DFT results

intermetallic Mn3Co3Ga2 [No. 47] | DFT-r2SCAN | d ln μ/d ln V of the magnetic moment μ: 0.96 | hydrostatic bulk modulus: 103 GPa
intermetallic LaAl6 [No. 125] | DFT-r2SCAN | electric field gradient Vzz at La: 2.02 ×10²¹ V/m² | La quadrupolar asymmetry parameter ηQ: 0.00 | La quadrupolar coupling constant CQ (absolute value): 10.0 MHz | position of the highest-frequency peak in the lanthanum NQR spectrum: 2.15 MHz
wurtzite-stannite CZGS [No. 31], promethium replacing copper | r²SCAN with HSE06 band edges (remark: further charges may be stable; 4f levels left out) | E(+2/0) - E_VBM: 0.94 eV | E_CBM - E(+2/0): 0.83 eV
intermetallic Ca2Pd2Ga [No. 43] | PET-OMat-S (machine-learned potential) | heat of formation: -0.77 eV/atom